DFT results

| compound | symmetry | system | functional | result |
|---|---|---|---|---|
| RuTeSe | No. 198 | temperature: 300, carriers: electrons, doping: 19 | AMSET in r2SCAN with spin-orbit coupling | AMSET-calculated electron mobility μe at 300 K 458 cm2/V·s; thermoelectric power from AMSET for 10¹⁹ electrons/cm³ at 300 K -177 uV/K; AMSET power factor at 300 K and optimal electron doping 21.3 μW/(cm K²) |
| ilmenite-type ZnGeO3 | R-3 | temperature: 300, bands: hse06, carriers: electrons, doping: 19 | AMSET (r2SCAN's bands fitted to HSE06's, with spin-orbit coupling) | AMSET-calculated electron mobility μe at 300 K 203 cm2/V·s; electron drift mobility along the second-best axis at T = 300 K from AMSET 209 cm2/V·s; POP share of the total electron scattering rate at 300 K (pure crystal) 95 %; polar optical phonon scattering rate of electrons in the pure crystal at 300 K 30.1 per ps; μe (n = 10¹⁹ cm⁻³, 300 K, AMSET) 158 cm2/V·s; electrical conductivity at an electron concentration of 10¹⁹ cm⁻³ and 300 K (AMSET) 253 S/cm |